DFT results

According to r2SCAN+rVV10, a rhombohedral indium monoselenide (0001)/yttrium nitride (100) stack has a work of separation of 0.49 J/m², a shortest distance across of 3.14 Å and an interface dipole of 0.70 eV.

According to r2SCAN, HfSc3Zr4 (space group Pmm2) has a field gradient Vzz (Hf) of -11.7 ×10²¹ V/m², a field gradient's asymmetry (Hf) of 0.35, a quadrupole coupling size (Hf) of 955 MHz and a highest NQR line (Hf) of 202 MHz.

According to r2SCAN, a MgSi2Y2(201) slab (space group P4/mbm) (outermost layer Si, subsurface Y) has a surface energy of 1.33 J/m2.

According to PBEsol+DMFT, Al3Co2Mo3 (space group Pmm2) has a largest lasting moment of a d shell in the paramagnet of 0.297 μB, a largest instantaneous moment of a d shell of 1.774 μB and a mass enhancement of the quasiparticles of 1.359.

According to r2SCAN, CsF6SbSn (space group P3) has an energy above hull of 29 meV/atom, a cohesive energy of 3.93 eV/atom, a density of 4.37 g/cm³ and a formation energy with spin-orbit coupling of -2.611 eV/atom.

At the r2SCAN level, As3MgNi6P (space group P-6m2) (remark: metallic, and in good metals electrons carry most of the heat) shows a bulk over shear modulus of 3.68, a longitudinal sound speed of 5.43 km/s, a transverse sound speed of 2.42 km/s, a mean sound speed of 2.73 km/s, a Debye temperature of 347 K and a minimum lattice thermal conductivity of 1.0 W/(m K).

According to LDA, an IrRuSc2(110) slab (space group Fm-3m) (6.7 Å film) (remark: doubtful: it includes the strain energy of another functional's geometry) has a surface energy of 2.39 J/m2.

According to r2SCAN+rVV10, AlF4NO2 (space group P21/c) has a formation energy of -2.19 eV/atom.

According to r2SCAN, FrTa(PO4)2 (space group C2/m) has a computed least direct gap of 4.06 eV, a computed band gap with spin-orbit coupling of 3.84 eV and a computed least direct gap with spin-orbit coupling of 3.96 eV.

According to r2SCAN+U+rVV10, Al2Cl8Mn (space group C2/c) has a Curie Weiss temperature of -1.2 K.

At the r2SCAN+rVV10 level, C6H12O6 (space group P21) shows an energy above hull of 192 meV/atom, a cohesive energy of 4.42 eV/atom and a density of 1.69 g/cm³.

At the PBEsol level, KSnH (space group P21/m) shows a lowest optical phonon at the zone centre (negative if imaginary) of 72.30 cm⁻¹.

At the HSE06 with spin–orbit coupling level, negative charge carriers (e⁻) in AlInS5Sr2 (space group Cmc21) shows a Seebeck coefficient at 600 K (doping 1e+18 per cm³) of -494 μV/K, a Seebeck coefficient at 600 K (doping 1e+19 per cm³) of -304 μV/K, a Seebeck coefficient at 600 K (doping 1e+20 per cm³) of -164 μV/K and a Seebeck coefficient at 600 K (doping 1e+21 per cm³) of -89 μV/K.

At the r2SCAN with spin–orbit coupling level, negative charge carriers (e⁻) in Bi2O7Si2 (space group C2/m) shows a Seebeck coefficient at 300 K (doping 1e+18 per cm³) of -472 μV/K, a Seebeck coefficient at 300 K (doping 1e+19 per cm³) of -277 μV/K, a Seebeck coefficient at 300 K (doping 1e+20 per cm³) of -109 μV/K and a Seebeck coefficient at 300 K (doping 1e+21 per cm³) of -28 μV/K.

At the r2SCAN level, TaCo4B2 (space group Cmmm) shows an interband ε2 (0.5 eV) of 80, an interband ε2 (0.75 eV) of 70, an interband ε2 (1 eV) of 53, an interband ε2 (1.25 eV) of 50, an interband ε2 (1.5 eV) of 41 and an interband ε2 (2 eV) of 23.

At the r2SCAN with spin–orbit coupling level, holes in the valence band of AgAl4GaS8 (space group P-42m) shows a Seebeck coefficient at 300 K (doping 1e+18 per cm³) of 655 μV/K, a Seebeck coefficient at 300 K (doping 1e+19 per cm³) of 456 μV/K, a Seebeck coefficient at 300 K (doping 1e+20 per cm³) of 260 μV/K and a Seebeck coefficient at 300 K (doping 1e+21 per cm³) of 77 μV/K.

At the PBEsol level, Cd4S2SeTe (space group I-4) shows a computed band gap of 0.67 eV.

According to r2SCAN, Co2SnY5 (space group I4/mcm) has an electrons per atom (filled shells, Y 4d) of 2.1, a band centre from the Fermi level (filled shells, Y 4d) of -1.58 eV, an electrons per atom (filled shells, Co 3d) of 7.8, a band centre from the Fermi level (filled shells, Co 3d) of -1.98 eV, an electrons per atom (filled shells, Sn 5s) of 1.4 and a band centre from the Fermi level (filled shells, Sn 5s) of -7.61 eV.

According to r2SCAN, a (010) film of CdNiF4 (about 10 Å thick ({110} on the underlying tetragonal axes)) has a computed band gap of 1.98 eV.

At the PBEsol level, a neutral Mg-on-La antisite in MgLaNi2Si2 (space group P-3m1) (24-atom cell) shows a density of states within about 0.4 eV of the Fermi level of 0.552 states/eV per atom.

At the HSE06 level, HfH2Se (space group R3m) shows a computed band gap of 1.15 eV.

At the PBEsol level, Hf2Rh3Sc (space group P4/mmm) shows a formation energy of -0.89 eV/atom.

According to r2SCAN, FeP4 (space group C2221) has a mean on site force constant (Fe) of 322 N/m and a mean on site force constant (P) of 239 N/m.

At the r2SCAN+rVV10 level, Pmmn Ag3Sn(001) on P-3m1 Ge2Sb2Te5(0001) shows a shortest distance across of 2.95 Å and an interface dipole of 0.163 eV.